Calculated properties

formula & space group & functional & volume of the unit cell [Å³] & number of formula units Z & volume per atom [Å³] \\
\hline
AgP$_2$S$_6$V & P2/c, no. 13 & r²SCAN+D3(BJ) & 401.3 & 2 & 20.07 \\